Computed values

At the DFT (r2SCAN) level, monoclinic Al<sub>2</sub>BeO<sub>6</sub>Ti [P2<sub>1</sub>, #4] shows a magnetic moment per atom of 0.00 Bohr magnetons per atom.

According to DFT-PBEsol, Mg4H3F5 [Imm2] has an isotropic aggregate V<sub>P</sub> of 7.284 km/s, a transverse acoustic velocity v<sub>T</sub> in polycrystalline form of 4.102 km/s and a Debye temperature derived from elastic moduli of 617.5 K.

At the DFT (r2SCAN) level, BaNi4S4 [Cmmm] shows a signed distance to the hull of all other phases (positive above) of 58 meV/atom and a density of states at the Fermi level of 0.63 per eV per atom.

According to DFT-PBEsol, InSb has a ΔE<sub>f</sub> relative to the binaries of 0.0 meV/atom.

At the r²SCAN+rVV10 level, elpasolite Br<sub>6</sub>Cs<sub>2</sub>NaY [Fm-3m, #225] shows a calculated minimum direct band gap of 4.69 eV.

At the a calculation of effective masses (r²SCAN on HSE06's structure, without spin-orbit coupling) level, Be4P2Te [I-4m2] shows a hole effective mass in the lightest direction of 0.27 m0, a largest principal effective mass of holes of 0.31 m0, a VB1–VB2 splitting at the VBM of 0.00 eV, a smallest splitting between the lowest and next conduction bands near the conduction band minimum of 0.27 eV and a minimum splitting between the top two valence bands near the VBM of 0.00 eV.

At the DFT (r2SCAN) level, Heusler Au<sub>2</sub>InY (100) [Fm-3m, #225] shows a surface energy γ of 1.21 J m⁻².

At the r²SCAN+D4 level, Hg4ZrCl5 [Amm2] shows a V/N of 30.7 Å3/atom.

At the PBE+D3(BJ) level, a two-dimensional (2D) nanosheet of orthorhombic O<sub>4</sub>Sn<sub>3</sub>Zn [Pmm2, #25] (2 layers) shows an energy of cleavage of 0.45 J m⁻².

At the DFT (r2SCAN) level, orthorhombic CsCuHfSeTe<sub>2</sub> [Cmcm, #63] shows a ρ<sub>calc</sub> of 6.49 g/cc and an atomization energy per atom of 4.05 eV per atom.

According to r²SCAN+rVV10, orthorhombic RuI<sub>3</sub> (ruthenium(III) iodide) [Pmmn, #59] (no spin) has a calculated minimum direct band gap of 0.27 eV.

According to DD-r²SCANH with spin-orbit coupling, Rb$_{2}$MoSe$_{4}$ [Pnma] has a calculated band gap of 2.06 eV.